First-principles data

Formula & Symmetry & Theory & Result \\
\hline
I2PbTb2 & P-3m1 & r2SCAN+rVV10 & shear modulus 14 GPa; Young's modulus (Y) 36 GPa \\
Cs2Li2S4Ti & P42/mcm & r2SCAN+rVV10 & shear modulus 14.5 GPa; Young's modulus (Y) 36.2 GPa; negative ratio of transverse to axial strain 0.24; mass density 3.16 g/cm3; bulk modulus B 23.4 GPa; universal anisotropy index A^U 0.21 \\
CuLuS3Sr & Cmcm & r2SCAN+rVV10 & shear modulus 31 GPa; Young's modulus (Y) 79 GPa \\
S14Se10Te6W15 & P-6 & r2SCAN+rVV10 & shear modulus 23 GPa; Young's modulus (Y) 60 GPa \\
SSe2Y2 & Immm & r2SCAN meta-GGA & shear modulus 28 GPa; Young's modulus (Y) 70 GPa \\
AsCuGa2Te2 & I-4m2 & r2SCAN+rVV10 & shear modulus 32.7 GPa; Young's modulus (Y) 83.7 GPa; negative ratio of transverse to axial strain 0.28; mass density 5.81 g/cm3; bulk modulus B 62.8 GPa; universal anisotropy index A^U 0.54 \\
chalcopyrite GeP2Zn & I-42d & r2SCAN+rVV10 & shear modulus 55 GPa; Young's modulus (Y) 137 GPa \\
zinc-blende CaTe & - & r2SCAN+rVV10 & shear modulus 3.5 GPa; Young's modulus (Y) 10.2 GPa \\
AlTaO4 & Pbcn & r2SCAN meta-GGA & shear modulus 143 GPa; Young's modulus (Y) 363 GPa \\
Ge4MoNb & C2/m & r2SCAN meta-GGA & shear modulus 131 GPa; Young's modulus (Y) 309 GPa; negative ratio of transverse to axial strain 0.18; mass density 8.48 g/cm3; bulk modulus B 163 GPa; universal anisotropy index A^U 0.59 \\
Mn2TiS4 & C2/m & r2SCAN meta-GGA & shear modulus 34.0 GPa; Young's modulus (Y) 87.9 GPa; negative ratio of transverse to axial strain 0.29; mass density 3.77 g/cm3; bulk modulus B 69.7 GPa; universal anisotropy index A^U 0.98 \\
BaAuAl2Si & I4mm & r2SCAN meta-GGA & shear modulus 43.5 GPa; Young's modulus (Y) 109 GPa; negative ratio of transverse to axial strain 0.25; mass density 6.34 g/cm3; bulk modulus B 71.6 GPa; universal anisotropy index A^U 0.50 \\